DFT results

compound & space group & theory & result \\
\hline
La4PdO7 & No. 12 & r2SCAN+rVV10 & cell volume 366.7 Å³; number of formula units Z 2 \\
CaS3 & Aea2 & r2SCAN+D3(BJ)-ATM & cell volume (Z = 4) 350.6 Å³; volume per atom 21.91 Å³ \\
Na2PaF7 & No. 15 & r2SCAN+rVV10 & cell volume (Z = 4) 520.8 Å³ \\
Ta2WMo2C5 & No. 156 & PET-OMat-S (machine-learned potential) & cell volume (10 atoms) 108.9 Å³ \\
Y3PdZn2 & No. 123 & DFT-PBEsol & cell volume 128.4 Å³; number of formula units Z 1 \\
La3LuAg4O4 & No. 107 & DFT-PBEsol & cell volume (Z = 2) 470.7 Å³; volume per atom 19.61 Å³ \\
In4GaAs4P & No. 160 & PET-OMAD-S (machine-learned potential) & cell volume (hexagonal axes) 798.1 Å³; number of atoms in the cell 30 \\
CdSn3O4 & No. 38 & vdW-DF2 & cell volume 336.2 Å³; number of formula units Z 2; volume per atom 21.01 Å³ \\
Mo2SiGe3 & Pm & PET-OMat-S (machine-learned potential) & cell volume 187.7 Å³; number of formula units Z 2 \\
PbGa8Ti7O28 & No. 1 & DFT-HSE06 & cell volume (Z = 1) 569.8 Å³ \\
Y4Co18NiOs & No. 44 & DFT-r2SCAN & cell volume 673.9 Å³; number of atoms in the cell 48; volume per atom 14.04 Å³ \\
Ca2TiO4 & No. 62 & r2SCANh & cell volume 411.9 Å³; number of formula units Z 4; volume per atom 14.71 Å³ \\
Cu8In6Sn6BiSb3 & No. 6 & DFT-r2SCAN & cell volume (24 atoms) 530.7 Å³; volume per atom 22.11 Å³ \\
MgCd3Se2Te2 & P3m1 & r2SCANh & cell volume 251.3 Å³; number of atoms in the cell 8 \\
B1 rubidium chloride & - & DFT-PBE & cell volume 299.3 Å³; number of formula units Z 4; volume per atom 37.41 Å³ \\
Ra3SnO & No. 221 & r2SCAN+rVV10 & cell volume 177.6 Å³; number of formula units Z 1 \\
PbSbO2I & I4mm & r2SCAN+rVV10 & cell volume 212.5 Å³; number of atoms in the cell 10 \\
Sn2SSe & No. 156 & WC & cell volume 107.0 Å³; number of formula units Z 1 \\
tin niobate (SnNb2O6) & No. 15 & DFT (LDA) & cell volume 450.0 Å³; number of atoms in the cell 36 \\
NbCrGa & No. 38 & DFT-r2SCAN & cell volume (Z = 8) 361.9 Å³ \\
In2PAs & No. 29 & PET-OMAD-S (machine-learned potential) & cell volume 389.4 Å³; number of formula units Z 4; volume per atom 24.34 Å³ \\
Cr3(BO3)2 & No. 10 & r2SCAN+U & cell volume 134.1 Å³; number of formula units Z 1 \\
ScZr4Mg & No. 65 & HSE12s & cell volume (12 atoms) 286.4 Å³ \\
half-Heusler DyPdBi & - & DFT-r2SCAN & cell volume (12 atoms) 296.5 Å³ \\
Ta4HfSSe9 & No. 160 & r2SCAN+rVV10 & cell volume (hexagonal axes, 45 atoms) 1012 Å³ \\
HfZr3Sn2As2 & P3m1 & r2SCAN+SOC & cell volume 178.0 Å³; number of atoms in the cell 8 \\
Ba4AsI5 & No. 12 & DFT-PBEsol & cell volume 936.6 Å³; number of formula units Z 2 \\
Ag2Al2SSe3 & No. 5 & DFT-PBEsol & cell volume 368.9 Å³; number of formula units Z 2; volume per atom 23.05 Å³ \\
TiRh3 & No. 221 & vdW-DF3-opt2 & cell volume 55.80 Å³; number of atoms in the cell 4; volume per atom 13.95 Å³ \\
Sc3AlN4 & No. 6 & DFT-PBE & cell volume (8 atoms) 102.4 Å³ \\
Na2CaHfTe4 & No. 10 & r2SCAN+D3(BJ)-ATM & cell volume 239.3 Å³; number of atoms in the cell 8 \\
silver tetrathiophosphate (Ag3PS4) & No. 121 & DFT-HSE06 & cell volume (Z = 2) 353.3 Å³ \\